Calculations on BiCd2Br2 (P2_1/c) with r²SCAN+D4 yield a volume of the unit cell (Z = 4) of 668.4 Å³.

With r2SCAN, we obtain for ScSb2Se2S2Br (C2/m) a cell volume V (16 atoms) of 416.6 Å³.

Calculations on CaMgFeH6 (F-43m) with PBE yield a cell volume (36 atoms) of 305.9 Å³.

Calculations on Y3Ni4Si4 (I4/mmm) with r2SCAN yield a volume of the unit cell (Z = 2) of 360.4 Å³.

Calculations on CsCl-type NiAl with PET-OMat-S (machine-learned potential) yield a volume of the conventional unit cell of 24.03 Å³ and a number of atoms in the cell of 2.

With r2SCAN, we obtain for Ta2Si (I4/mcm) a unit-cell volume of 192.1 Å³ and a number of atoms in the cell of 12.

Calculations on La2Rh4AlSi3 (P-4m2) with r2SCAN yield a cell volume (Z = 1) of 177.6 Å³ and a volume per atom of 17.76 Å³.

Calculations on RbNaTeBr6 (P312) with PBEsol+D4 yield a volume of the conventional unit cell (9 atoms) of 325.7 Å³.